Compound & Space group & Case & Method & Remark & Result \\
\hline
HP-LaPtSn & - & - & r2SCAN+rVV10 & - & degree of elongation of the equilibrium particle shape 1; equilibrium crystal shape (ECS) flatness 1.01; Wulff area ratio A_{hkl}/A_total for the dominant form 54 %; area-averaged γ of the equilibrium crystal shape (ECS) 1.227 J m⁻²; formation energy ΔEf for a 5 nm crystallite -0.944 eV atom⁻¹; Wulff shape sphericity Ψ 0.96 \\
rubidium copper mercury fluoride Rb3CuHg2F9 & C2/m & - & r2SCAN+U & - & net spin moment 0.0 μ_B/atom \\
BaCa3Pt intermetallic & Pm-3m & - & r²SCAN & - & ε1 at 633 nm -4.1; imaginary part of the dielectric function at 633 nm 9.9 \\
RhZn3 intermetallic & P63/mmc & - & r²SCAN & - & plasma frequency ωp 6.22 eV; root mean square (RMS) electron velocity on the Fermi surface 7.39 ×10⁵ m/s; ρλ 9.86 ×10⁻¹⁶ Ω m²; minimum plasma frequency 5.62 eV; maximum plasma energy ħω_p 7.28 eV; ρ0λ along the best axis 7.60 ×10⁻¹⁶ Ω m² \\
orthorhombic MgSiN2 & Pna21 & neutral N vacancy, site 4a at 0.05 0.6 0.36, N-rich & r²SCAN & - & defect formation energy (no ionic relaxation) 6.06 eV; ΔM_net 1 μ_B \\
SrCa2Al4 & Immm & - & r²SCAN & - & ρλ along the worst axis 40.0 ×10⁻¹⁶ Ω m² \\
MgPd6Pt5 intermetallic & Cmmm & - & r²SCAN & - & ⟨V_Bader⟩(Mg) 5.1 Å3; ⟨V_Bader⟩(Pd) 15.0 Å3; ⟨V_Bader⟩(Pt) 17.2 Å3 \\
Sc3IrC4 & Immm & - & r2SCAN + SOC & The undoped crystal's own electrons and holes change the coefficient by 10 μV/K or more up to 10²¹ per cm³ at 300 K, up to 10²¹ at 600 K and up to 10²¹ at 900 K, and the second set's often at heavier doping and lower temperature too. Those values hang on the overlap, and on giving electrons and holes the same relaxation time. r2SCAN can close a real gap & intrinsic a-axis conductivity per unit relaxation time (σa/τ) at T = 300 K 300 ×10¹⁸ per Ω m s; intrinsic a-axis conductivity per unit relaxation time (σa/τ) at T = 600 K 300 ×10¹⁸ per Ω m s; intrinsic a-axis conductivity per unit relaxation time (σa/τ) at T = 900 K 300 ×10¹⁸ per Ω m s; b-axis electrical conductivity per relaxation time σ/τ of the undoped material at 300 K 390 ×10¹⁸ per Ω m s; b-axis electrical conductivity per relaxation time σ/τ of the undoped material at 600 K 380 ×10¹⁸ per Ω m s; b-axis electrical conductivity per relaxation time σ/τ of the undoped material at 900 K 380 ×10¹⁸ per Ω m s \\